DFT results

Formula & Symmetry & Case & Method & Remark & Result \\
\hline
Ag$_3$K$_3$As$_2$ & R-3m, #166 & Sr substituting for Ag & r2SCAN+rVV10 with HSE06 band edges & - & ZPL (h⁺ capture at q = 0) 1.43 eV; reorganization energy for hole capture by the q = 0 defect 0.10 eV; photoluminescence peak energy for radiative recombination of a valence-band hole with the defect in charge state 0 1.33 eV; emission linewidth at 300 K for hole capture by the 0 charge state 0.17 eV \\
MgCsH$_3$ & R-3m, #166 & Sc substituting for Mg, site 6c at 0 0 0.38 & r2SCAN with HSE06 band edges & - & ZPL (h⁺ capture at q = 0) 2.80 eV; reorganization energy for hole capture by the q = 0 defect 0.67 eV; ⟨ħω⟩ (h⁺ capture, initial q = 0) 135 meV; crossing-point barrier for nonradiative multiphonon hole capture by the center in charge state 0 1.70 eV; photoluminescence peak energy for radiative recombination of a valence-band hole with the defect in charge state 0 2.13 eV; emission linewidth at 300 K for hole capture by the 0 charge state 0.71 eV \\
CdCa$_9$O$_{10}$ & C2/m, #12 & H in an interstitial position & r2SCAN with HSE06 band edges & - & ZPL (h⁺ capture at q = -1) 3.42 eV; reorganization energy for hole capture by the q = -1 defect 1.92 eV; photoluminescence peak energy for radiative recombination of a valence-band hole with the defect in charge state -1 1.50 eV; emission linewidth at 300 K for hole capture by the -1 charge state 0.80 eV \\
SiS2 & P21/c & Si vacancy & r2SCAN+rVV10 with HSE06 band edges & further charges may be stable & ZPL (h⁺ capture at q = -2) 2.50 eV; reorganization energy for hole capture by the q = -2 defect 0.28 eV; ⟨ħω⟩ (h⁺ capture, initial q = -2) 57 meV; crossing-point barrier for nonradiative multiphonon hole capture by the center in charge state -2 4.35 eV; photoluminescence peak energy for radiative recombination of a valence-band hole with the defect in charge state -2 2.22 eV; emission linewidth at 300 K for hole capture by the -2 charge state 0.33 eV \\
Y$_2$BaTe$_4$ & Pnma, #62 & Zr substituting for Y, site 4c at 0.08 0.25 0.9 & r2SCAN+rVV10 with HSE06 band edges & further charges may be stable & ZPL (h⁺ capture at q = 0) 1.10 eV; reorganization energy for hole capture by the q = 0 defect 0.18 eV; ⟨ħω⟩ (h⁺ capture, initial q = 0) 18 meV; lower-bound Huang-Rhys factor for capture of a hole by the defect with charge 0 9.8; crossing-point barrier for nonradiative multiphonon hole capture by the center in charge state 0 1.20 eV; photoluminescence peak energy for radiative recombination of a valence-band hole with the defect in charge state 0 0.92 eV \\
InBa$_2$O$_3$F & P4/nmm, #129 & O monovacancy, site 4f at 0.75 0.25 0.26 & r2SCAN with HSE06 band edges & further charges may be stable & ZPL (h⁺ capture at q = +1) 1.85 eV; reorganization energy for hole capture by the q = +1 defect 1.04 eV; ⟨ħω⟩ (h⁺ capture, initial q = +1) 42 meV; lower-bound Huang-Rhys factor for capture of a hole by the defect with charge +1 24.5; crossing-point barrier for nonradiative multiphonon hole capture by the center in charge state +1 0.16 eV; photoluminescence peak energy for radiative recombination of a valence-band hole with the defect in charge state +1 0.81 eV \\
Ga$_2$GeSe & I-42d, #122 & Se-on-Ga antisite defect & r2SCAN with HSE06 band edges & - & E$_{ZPL}$ (electron capture, initial charge 0) 0.68 eV; Franck-Condon shift d$_{FC}$ for capture of an electron by a center of charge 0 0.18 eV; average vibrational quantum for electron capture by a centre of charge 0 19 meV; lower bound on the Huang–Rhys factor S for electron capture in charge state 0 9.6; classical barrier for nonradiative electron capture in the 0 charge state 0.34 eV; vertical emission energy for radiative electron capture by the 0 state 0.49 eV \\
P$_2$TeS$_6$ & R3, #146 & S monovacancy, site 9b at 0 0.68 0.14 & r2SCAN+rVV10 with HSE06 band edges & From another starting structure this defect rearranged the whole cell, so a lower form exists, its energies are upper limits, and its levels may be wrong & E$_{ZPL}$ (electron capture, initial charge -1) 1.01 eV; Franck-Condon shift d$_{FC}$ for capture of an electron by a center of charge -1 0.53 eV; average vibrational quantum for electron capture by a centre of charge -1 32 meV; lower bound on the Huang–Rhys factor S for electron capture in charge state -1 16.4; classical barrier for nonradiative electron capture in the -1 charge state 0.11 eV; vertical emission energy for radiative electron capture by the -1 state 0.49 eV \\
Ga$_2$Na$_2$GeO$_6$ & C2/m, #12 & Mg substituting for Ga & r2SCAN with HSE06 band edges & further charges may be stable & E$_{ZPL}$ (electron capture, initial charge 0) 3.59 eV; Franck-Condon shift d$_{FC}$ for capture of an electron by a center of charge 0 1.34 eV; average vibrational quantum for electron capture by a centre of charge 0 60 meV; lower bound on the Huang–Rhys factor S for electron capture in charge state 0 22.1; classical barrier for nonradiative electron capture in the 0 charge state 0.95 eV; vertical emission energy for radiative electron capture by the 0 state 2.25 eV \\
K$_3$B$_6$O$_{10}$Br & R3m, #160 & Br monovacancy & r2SCAN with HSE06 band edges & - & ZPL (h⁺ capture at q = 0) 4.61 eV; reorganization energy for hole capture by the q = 0 defect 0.64 eV; ⟨ħω⟩ (h⁺ capture, initial q = 0) 52 meV; lower-bound Huang-Rhys factor for capture of a hole by the defect with charge 0 12.3; crossing-point barrier for nonradiative multiphonon hole capture by the center in charge state 0 6.13 eV; photoluminescence peak energy for radiative recombination of a valence-band hole with the defect in charge state 0 3.97 eV \\
X2-yttrium monosilicate & - & As substituting for Si & r2SCAN with HSE06 band edges & - & ZPL (h⁺ capture at q = -1) 3.63 eV; reorganization energy for hole capture by the q = -1 defect 1.53 eV; ⟨ħω⟩ (h⁺ capture, initial q = -1) 54 meV; lower-bound Huang-Rhys factor for capture of a hole by the defect with charge -1 28.2; crossing-point barrier for nonradiative multiphonon hole capture by the center in charge state -1 0.72 eV; photoluminescence peak energy for radiative recombination of a valence-band hole with the defect in charge state -1 2.10 eV \\
Ca2SiSe4 & Pnma & Co on Ca's site, site 4a at 0 0 0 & r2SCAN+rVV10 with HSE06 band edges & - & ZPL (h⁺ capture at q = -1) 2.38 eV; reorganization energy for hole capture by the q = -1 defect 0.23 eV; ⟨ħω⟩ (h⁺ capture, initial q = -1) 35 meV; lower-bound Huang-Rhys factor for capture of a hole by the defect with charge -1 6.6; crossing-point barrier for nonradiative multiphonon hole capture by the center in charge state -1 5.10 eV; photoluminescence peak energy for radiative recombination of a valence-band hole with the defect in charge state -1 2.16 eV \\
Mg$_3$Rb$_4$H$_{10}$ & Cmce, #64 & Co substituting for Mg, site 4a at 0 0 0 & r2SCAN with HSE06 band edges & further charges may be stable & ZPL (h⁺ capture at q = 0) 3.25 eV; reorganization energy for hole capture by the q = 0 defect 1.07 eV; ⟨ħω⟩ (h⁺ capture, initial q = 0) 144 meV; crossing-point barrier for nonradiative multiphonon hole capture by the center in charge state 0 1.12 eV; photoluminescence peak energy for radiative recombination of a valence-band hole with the defect in charge state 0 2.19 eV; emission linewidth at 300 K for hole capture by the 0 charge state 0.93 eV \\
silicon(IV) oxide & I-42d, #122 & Al substituting for Si & r2SCAN with HSE06 band edges & further charges may be stable & E$_{ZPL}$ (electron capture, initial charge 0) 4.73 eV; Franck-Condon shift d$_{FC}$ for capture of an electron by a center of charge 0 1.53 eV; average vibrational quantum for electron capture by a centre of charge 0 84 meV; lower bound on the Huang–Rhys factor S for electron capture in charge state 0 18.1; classical barrier for nonradiative electron capture in the 0 charge state 1.68 eV; vertical emission energy for radiative electron capture by the 0 state 3.20 eV \\
3C-SiC & F-43m & Co on Si's site & HSE & - & E$_{ZPL}$ (electron capture, initial charge +1) 1.21 eV; Franck-Condon shift d$_{FC}$ for capture of an electron by a center of charge +1 0.41 eV; average vibrational quantum for electron capture by a centre of charge +1 84 meV; lower bound on the Huang–Rhys factor S for electron capture in charge state +1 4.9; classical barrier for nonradiative electron capture in the +1 charge state 0.39 eV; vertical emission energy for radiative electron capture by the +1 state 0.80 eV \\
BiTeO4 & C2 & N on O's site, site 4c at 0.1 0.3 0.36 & r2SCAN with HSE06 band edges & - & E$_{ZPL}$ (electron capture, initial charge 0) 2.44 eV; Franck-Condon shift d$_{FC}$ for capture of an electron by a center of charge 0 1.35 eV; average vibrational quantum for electron capture by a centre of charge 0 40 meV; lower bound on the Huang–Rhys factor S for electron capture in charge state 0 33.4; classical barrier for nonradiative electron capture in the 0 charge state 0.22 eV; vertical emission energy for radiative electron capture by the 0 state 1.09 eV \\